formula; space group; case; method; remark; calculated bandgap [eV]; lab value
NaLi2CoF6; P1; -; HSE06; -; 4.31; -
potassium heptafluorotantalate; P2_1/c; -; HSE06; -; 7.96; -
CeNiMg; P-62m; -; PBEsol; -; 0.00; -
C38H22; P2_1/c; at a pressure of 0.5 GPa; PBEsol+D3; -; 1.27; -
Y2Ge3N4; P-42_1m; -; r2SCAN; -; 1.33; -
vanadium pentoxide; P4/n; -; HSE06; -; 2.70; V2O5 (Pmmn): band gap 2.1 eV
Sc6Ag4AlIn; I4/mmm; -; r2SCAN+rVV10; -; 0.00; -
Fe3Ir8; C2/m; -; r2SCAN+rVV10; -; 0.00; -
V0.25Sn0.75O2; P4_2/mnm; substitutionally disordered alloy; HSE06; -; 2.87; -
ordered Zr0.75Ti0.25O2; P-43m; -; HSEsol; -; 5.10; -
Pm4Si3; I-43d; -; HSE06; 4f levels left out; 0.00; -
K2Co2PdO6; C2/m; -; HSE06; -; 3.49; -
Ru2ZrGe; Fm-3m; -; HSE06; -; 0.64; -
Cu6TaVTe8; P-4m2; -; PBEsol0; -; 2.15; -
Zn3Te2Se; Cc; -; HSE06; -; 2.23; -
chalcopyrite AgGaS2; I-42d; -; HSE06; -; 2.27; band gap 2.68 eV (chalcopyrite)
Sr2CaSnTe2Se2; P2/m; +3.6% shear strain between [001] and [010]; LDA; -; 1.61; -
LiAgAlGaS4; I-4; -; LAK; -; 2.46; -
KDP (potassium dihydrogen phosphate); I-42d; -; r2SCAN; -; 6.45; optical gap 7.0 eV (approximate one-photon absorption edge)
YAg3S3; R-3; -; r2SCAN; -; 1.71; -
SiSe; Cmc21; -; G0W0 with spin-orbit coupling; -; 1.37; -
B4 zinc oxide; -; -; DD-RSH-CAM with spin-orbit coupling; -; 3.92; band gap 3.34 eV
K2TeI2Br2; Fmmm; -; PBEsol; -; 1.19; -
Ca2IrN2; I4/mmm; -; HSE06; -; 0.00; -